MgB2TiO6 (space group R-3) by SevenNet-0 (machine-learned potential) -> unit-cell volume (hexagonal axes) 281.7 Å³, number of formula units Z 3
demicheleite-(I) (BiSI) (space group Pnma) by rVV10 -> unit cell volume (12 atoms) 383.3 Å³
21R-SiC (space group R3m) by r2SCAN+rVV10 -> unit cell volume (hexagonal axes) 432.8 Å³, number of atoms in the cell 42
Cd6Te2S3Se (space group Cm, no. 8) by PBEsol -> conventional cell volume (Z = 2) 678.3 Å³, volume per atom 28.26 Å³
ZnGeAsP (space group I212121, no. 24) by r²SCAN -> unit cell volume 338.6 Å³, number of formula units Z 4
defect chalcopyrite cadmium gallium sulfide (space group I-4, no. 82) by AM05 -> cell volume 317.2 Å³, number of formula units Z 2, volume per atom 22.66 Å³
Mg4ZnCdS6 (magnesium zinc cadmium sulfide) (space group C2/m, no. 12) by vdW-DF2 -> unit-cell volume 462.4 Å³, number of atoms in the cell 24, volume per atom 19.27 Å³
Sn5Si3C2 (space group R3m, no. 160) by PBEsol -> unit cell volume (hexagonal axes) 595.6 Å³, number of formula units Z 3
RbAgHgTe2 (rubidium silver mercury telluride) (space group I-4m2, no. 119) by r²SCAN -> unit cell volume (Z = 2) 327.3 Å³
In2GaAl3P6 (space group Cm) by MACE-MPA-0 (machine-learned potential) -> unit cell volume (24 atoms) 542.4 Å³
Si5CGe4 (space group R3m, no. 160) by SevenNet-l3i5 (machine-learned potential) -> cell volume V (hexagonal axes, Z = 3) 586.1 Å³
intermetallic NaSrHgBi (space group F-43m, no. 216) by PET-MAD-S 1.6 (machine-learned potential) -> unit cell volume 500.1 Å³, number of atoms in the cell 16
ZrSnGeSiO8 (space group P-1) by r²SCAN -> unit cell volume 124.2 Å³, number of atoms in the cell 12
Zr2Hf3TiO2 (zirconium hafnium titanium oxide) (space group Imm2, no. 44) by r²SCAN -> volume of the unit cell 267.4 Å³, number of formula units Z 2
Ru4Ti3Al (space group Im-3m) by PBEsol -> unit cell volume 221.4 Å³, number of formula units Z 2
CuAl4 (space group R-3m) by BEEF-vdW -> unit cell volume (hexagonal axes) 230.3 Å³, number of formula units Z 3
C2H8IN (space group C2/m) by r2SCAN+D4 -> volume of the conventional unit cell (48 atoms) 544.9 Å³
Bi2Ba4KRbO10 (space group C2/m, no. 12) by PBEsol -> cell volume V (36 atoms) 670.9 Å³
TiCu2S2Te (space group Imm2, no. 44) by WC -> conventional cell volume (12 atoms) 247.9 Å³, volume per atom 20.66 Å³
NiSeS (space group Pmn21, no. 31) by r²SCAN -> unit cell volume (6 atoms) 102.8 Å³
Mg2Pd3Sn (space group C2/m) by r²SCAN -> cell volume 196.6 Å³, number of formula units Z 2
Ca2CdO3 (calcium cadmium oxide) (space group Immm, no. 71) by PBEsol -> unit cell volume 169.5 Å³, number of formula units Z 2
KCu3S2 (potassium copper sulfide) (space group C2/m, no. 12) by r²SCAN -> unit cell volume (Z = 4) 426.5 Å³
TaReS4 (tantalum rhenium sulfide) (space group P-6m2, no. 187) by PBE+D3(BJ) -> unit-cell volume (Z = 1) 107.1 Å³